Calculated properties

At the r²SCAN+rVV10 with HSE06 band edges level, Ta(110) on a MgO(110) (rock salt structure) substrate shows an n-type barrier height of 2.39 eV.
At the DFT (r2SCAN) level, BaIr2P2 (P3221) shows a conduction-band effective mass of 0.51 mₑ.
At the r²SCAN-L level, MnPtF6 (R-3) shows a maximum spin magnetic moment on a single atom of 4.501 μ_B.
At the HSE06 with spin–orbit coupling level, electrons in the conduction band of Rb2CO3 (P21/c) shows a 600 K Seebeck coefficient when doped to 1e+18 carriers per cubic centimeter of -509 μV/K, a 600 K Seebeck coefficient when doped to 1e+19 carriers per cubic centimeter of -313 μV/K and a 600 K Seebeck coefficient when doped to 1e+20 carriers per cubic centimeter of -136 μV/K.
At the hybrid DFT (HSE06) level, Cs4MnGe3Br12 (Im-3m) shows a calculated bandgap energy of 2.10 eV.
According to DFT (r2SCAN), a film of Zr0.3Si0.7O2 on GaN (remark: a learned potential made the glass) has a ρ (insulator) of 2.932 g/cm3 and an optical permittivity of the dielectric of 2.623.
At the DFT (r2SCAN) level, La3Ga5GeO14 (P321) shows a Kurtz–Perry effective second-harmonic generation coefficient d_KP of 1.63 pm/V, a max. d_SHG (all polarizations parallel) of 2.36 pm/V and a Miller δ of 0.074 pm/V.
At the DFT (r2SCAN) level, Sc6MnIn2 (P-62m) shows a C11 of 118 GPa, a C12 of 37.3 GPa, a C13 of 49.4 GPa, a C33 of 89.3 GPa and a C44 of 45.3 GPa.
According to DFT (r2SCAN), DyPaNi2B8 (I4/mmm) has a V/N of 10.0 A^3/atom.
According to DFT-PBEsol, Na3CuCl4 (I-42m) has a Hill shear modulus of 3.62 GPa, a Young's modulus (Voigt–Reuss–Hill average) of 10.31 GPa, a C11 of 27.36 GPa, a C12 of 22.41 GPa and a C13 of 22.30 GPa.
According to DFT (r2SCAN), Sr2PtCuP2 (P-6m2) has an orbital-resolved DOS at E_F for Sr 4d (eV⁻¹ per Sr atom) of 0.13, an orbital-resolved DOS at E_F for Pt 5d (eV⁻¹ per Pt atom) of 0.36, an orbital-resolved DOS at E_F for Cu 3d (eV⁻¹ per Cu atom) of 0.12 and an orbital-resolved DOS at E_F for P 3p (eV⁻¹ per P atom) of 0.33.
According to DFT (r2SCAN), Ta2Pb (I4/mmm) has a lowest zone-centre optic mode frequency (negative when imaginary) of 120.4 cm^-1.
At the r²SCAN+rVV10 level, BaCaGeS4 (P21/m) (remark: has imaginary modes) shows a min. phonon freq. (imag. as negative) of -66 cm^-1, a frequency of the highest phonon mode of 459 cm^-1 and a highest long-wavelength LO phonon frequency ω_LO of 459 cm^-1.
According to hybrid DFT (HSE06), rock salt CaO has a calculated largest energy gap near the Fermi level of 5.318 eV and a calculated E_LUMO − E_HOMO of 5.318 eV. In the lab, CaO (Fm-3m) shows a band gap of 7.09 eV (rock-salt).
At the DFT (r2SCAN) level, Nb3VW4 (P4/mmm) shows a calculated bandgap energy of 0.00 eV.
According to r²SCAN+U, the (01-15) surface of SrNi2(AsO4)2 (R-3) (O termination above 2 O, from the bulk band edges) has a surface IP of 7.85 eV.